DFT results

r2SCAN+U run on Ni2MnO4 [Cmmm], temperature: 300 (remark: without scattering by spins) finished: largest principal value of the r2SCAN+U BTE lattice thermal conductivity tensor at 300 K = 28.60 W m⁻¹ K⁻¹, average lattice thermal conductivity of the isotopically pure crystal at 300 K (BTE, r2SCAN+U) = 18.68 W m⁻¹ K⁻¹, r2SCAN+U phonon thermal conductivity in the a direction at 300 K from Boltzmann transport theory = 12.61 W m⁻¹ K⁻¹, lattice contribution to the thermal conductivity along b at 300 K (Peierls–Boltzmann equation, r2SCAN with a Hubbard U correction) = 13.67 W m⁻¹ K⁻¹, lattice thermal conductivity along the c axis at 300 K (BTE, r2SCAN+U) = 28.60 W m⁻¹ K⁻¹
r2SCAN+U run on Ta₂VO₆ [Pbcn], temperature: 300 (remark: without scattering by spins) finished: largest principal value of the r2SCAN+U BTE lattice thermal conductivity tensor at 300 K = 9.95 W m⁻¹ K⁻¹, average lattice thermal conductivity of the isotopically pure crystal at 300 K (BTE, r2SCAN+U) = 7.71 W m⁻¹ K⁻¹, r2SCAN+U phonon thermal conductivity in the a direction at 300 K from Boltzmann transport theory = 5.88 W m⁻¹ K⁻¹, lattice contribution to the thermal conductivity along b at 300 K (Peierls–Boltzmann equation, r2SCAN with a Hubbard U correction) = 7.25 W m⁻¹ K⁻¹, lattice thermal conductivity along the c axis at 300 K (BTE, r2SCAN+U) = 9.95 W m⁻¹ K⁻¹